Computed values

Compound & Symmetry & Functional & Energy above the hull (EAH) [meV atom⁻¹] & Cohesive energy per atom [eV atom⁻¹] & Electronic density of states at the Fermi level N(E_F) [per eV per atom] & Sommerfeld constant without mass enhancement [mJ/(mol K²)] & Crystallographic density D_x [g cm⁻³] \\
\hline
monoclinic ordered Rb1.5Na0.5PdAs & Pm, #6 & r2SCAN+rVV10 & 52 & 2.76 & 0.48 & 4.52 & 4.61 \\